DFT results

1. InGaAsP3 [P3m1]: GFN1-xTB (tight binding) Voigt–Reuss–Hill shear modulus 15.26 GPa, aggregate Young's modulus Y (VRH) 42.30 GPa, stiffness matrix element C11 104.9 GPa, stiffness matrix element C12 88.84 GPa, stiffness matrix element C13 24.17 GPa, stiffness matrix element C33 91.81 GPa